Task: estimate the r2SCAN+U result for CoSO4 [Pnma].
Answer: hole mass (along c) 6.2 m_e, hole mass (along a) 6.9 m_e and hole mass (along b) 13 m_e

Task: estimate the DFT-r2SCAN result for In3CrS6 [R3].
Answer: hole mass (in the ab plane) 3.5 m_e and hole mass (along c) 3.7 m_e

Task: estimate the r2SCAN+rVV10 result for K2ZnBr4 [P21].
Answer: hole mass (along b) 0.54 m_e, hole mass (at 7° from a) 6.7 m_e and hole mass (at 7° from the normal to the ab plane) 24 m_e

Q: What does r2SCAN+rVV10 give for Cu2MnSnTe2Se2 [C2]?
A: The hole mass (at 11° from a) is 0.29 m_e, the hole mass (along b) is 0.74 m_e and the hole mass (at 11° from the normal to the ab plane) is 3.5 m_e.

Task: estimate the DFT-r2SCAN result for Y(SeO3)F [P21/m].
Answer: hole mass (along a) 0.99 m_e, hole mass (normal to the ab plane) 4.7 m_e and hole mass (along b) 14 m_e

Q: What does r2SCAN+rVV10 give for ZnInAlTe4 [I-4]?
A: The hole mass (in the ab plane) is 0.50 m_e and the hole mass (along c) is 0.64 m_e.

Q: What does r2SCAN+rVV10 give for SrPbCl4 [I41/amd]?
A: The hole mass (in the ab plane) is 1.3 m_e and the hole mass (along c) is 5.2 m_e.

Task: estimate the r2SCAN+rVV10 result for Ba2BiAlTe5 [Cmc21].
Answer: hole mass (along a) 0.71 m_e, hole mass (along c) 0.77 m_e and hole mass (along b) 2.3 m_e

Task: estimate the r2SCAN+rVV10 result for ICl [P21/c].
Answer: hole mass (at 18° from the normal to the ab plane) 1.8 m_e, hole mass (along b) 4.4 m_e and hole mass (at 18° from a) 5.9 m_e

Q: What does r2SCAN+rVV10 give for C6H14N4O4S [C2/c]?
A: The hole mass (at 12° from [101]) is 21 m_e.

Task: estimate the DFT-r2SCAN result for NiIn2S4 [Imma].
Answer: hole mass (along b) 0.57 m_e, hole mass (along a) 0.95 m_e and hole mass (along c) 15 m_e

Task: estimate the r2SCAN+rVV10 result for PaBr5 [P21/c].
Answer: hole mass (at 11° from a) 1.7 m_e, hole mass (at 11° from the normal to the ab plane) 8.5 m_e and hole mass (along b) 10 m_e

Q: What does DFT-r2SCAN give for LiPdPSe4 [I4/mcm]?
A: The hole mass (in the ab plane) is 0.86 m_e and the hole mass (along c) is 1.5 m_e.

Task: estimate the DFT-r2SCAN result for Y9InSi3S21 [R3].
Answer: hole mass (in the ab plane) 7.2 m_e and hole mass (along c) 10 m_e

Q: What does r2SCAN+rVV10 give for LiCdPSe4 [I-4]?
A: The hole mass (in the ab plane) is 0.89 m_e and the hole mass (along c) is 0.99 m_e.

Task: estimate the DFT-r2SCAN result for Cs2AcIO6 [R-3m].
Answer: hole mass (in the ab plane) 11 m_e